Simulation summary

## tetragonal Ta3B2 (space group P4/mbm), F interstitial defect
r2SCAN results
E_bind (single F interstitial): -1.31 eV
lattice volume expansion due to a single fluorine interstitial: 11.1 Å3
net spin moment change of the simulation cell after inserting one fluorine atom: 0.00 μB